First-principles data

| compound | symmetry | functional | result |
|---|---|---|---|
| C8H17Cl4N3O4Sn | Ima2 | r2SCAN+rVV10 shifted to the HSE06 gap | refractive index in the long-wavelength limit 1.64; ε∞ 2.68; optical constant n at 589 nm 1.65; Δn (long-wavelength limit) 0.006; birefringence (λ = 589 nm) 0.006; Abbe coefficient 50 |
| K2BaPb3O8 | R3m | r2SCAN shifted to the HSE06 gap | refractive index in the long-wavelength limit 2.01; ε∞ 4.03; optical constant n at 589 nm 2.13; Δn (long-wavelength limit) 0.122; birefringence (λ = 589 nm) 0.164; direct optical absorption onset E_onset at 1 μm⁻¹ 2.41 eV |
| tetragonal Ba5OSb2Se | P4/mmm | r2SCAN+rVV10 shifted to the HSE06 gap | refractive index in the long-wavelength limit 2.70; ε∞ 7.28; optical constant n at 589 nm 3.28; Δn (long-wavelength limit) 0.020; birefringence (λ = 589 nm) 0.238; direct optical absorption onset E_onset at 1 μm⁻¹ 1.17 eV |
| triclinic C14H10CdN6S2 | P-1 | r2SCAN+rVV10 shifted to the HSE06 gap | refractive index in the long-wavelength limit 1.96; ε∞ 3.86; optical constant n at 589 nm 2.10; Δn (long-wavelength limit) 0.596; birefringence (λ = 589 nm) 0.830; direct optical absorption onset E_onset at 1 μm⁻¹ 2.88 eV |